r2SCAN run on Cs2PbB2O5 (C2, #5) finished: unit cell volume (20 atoms) = 397.8 Å³